crystal & symmetry & functional & result \\
\hline
rock-salt CaO & - & SOGGA & unit cell volume (Z = 4) 108.5 Å³ \\
Ga4SnSe7 & Pc & HSEsol & unit cell volume 627.6 Å³; number of atoms in the cell 24 \\
monoclinic W2Li2O7 & C2 & r²SCANh & unit cell volume (22 atoms) 264.0 Å³ \\
cubic SnCdMg & F-43m & r²SCAN & unit cell volume 312.7 Å³; number of atoms in the cell 12; volume per atom 26.06 Å³ \\
monoclinic Cd3Hg2 & C2/m & PBEsol & unit cell volume 218.9 Å³; number of formula units Z 2; volume per atom 21.89 Å³ \\
rhombohedral Be3HgBr6 & R-3 & r²SCAN+rVV10 & unit cell volume (hexagonal axes, Z = 6) 1694 Å³; volume per atom 28.23 Å³ \\
rhombohedral ZnPb2MgTe4 & R3m & PBEsol & unit cell volume (hexagonal axes) 883.2 Å³; number of formula units Z 3 \\
GeP & R-3m & LDA & unit cell volume (hexagonal axes) 246.2 Å³; number of atoms in the cell 12 \\
hexagonal SiGe & P-6m2 & PET-OMat-S (machine-learned potential) & unit cell volume 87.84 Å³; number of formula units Z 2 \\
SrGeF6 & R-3 & r²SCAN & unit cell volume (hexagonal axes, Z = 3) 361.0 Å³ \\
tetragonal In4NPSbAs & I-4 & PBEsol & unit cell volume 397.9 Å³; number of atoms in the cell 16; volume per atom 24.87 Å³ \\
orthorhombic FeLu2O4 & Cmce & PBE+U & unit cell volume (28 atoms) 353.4 Å³; volume per atom 12.62 Å³ \\
tetragonal Cu3Ag5 & I4mm & PBEsol & unit cell volume (Z = 2) 235.4 Å³ \\
orthorhombic Cu4Au & Immm & EAM (force field) & unit cell volume 126.3 Å³; number of formula units Z 2 \\
monoclinic Pt4SiGe3 & Pm & PBEsol & unit cell volume 126.9 Å³; number of formula units Z 1; volume per atom 15.87 Å³ \\
trigonal WMo3Nb2 & P3m1 & PBE & unit cell volume 98.89 Å³; number of formula units Z 1 \\
tetragonal TiCoLa2O6 & P4/mmm & PET-OMat-S (machine-learned potential) & unit cell volume (Z = 1) 121.2 Å³ \\
cubic Bi2Si3As2O12 & I2_13 & r²SCAN & unit cell volume 1081 Å³; number of formula units Z 4 \\
orthorhombic AlAgI4 & Pnma & r²SCAN+rVV10 & unit cell volume (24 atoms) 916.3 Å³ \\
tetragonal TiZrSb & I4/mmm & r²SCAN & unit cell volume 247.2 Å³; number of formula units Z 4; volume per atom 20.60 Å³ \\
Pb3GeO5 & P21 & PBE & unit cell volume 331.2 Å³; number of atoms in the cell 18 \\
orthorhombic Lu2Ca5O8 & Immm & r²SCAN & unit cell volume (Z = 2) 429.9 Å³ \\
ZrPdZn2 & Imm2 & PBEsol & unit cell volume 125.9 Å³; number of formula units Z 2 \\
Y2CoPdC & C2/m & r²SCAN & unit cell volume (Z = 2) 176.2 Å³ \\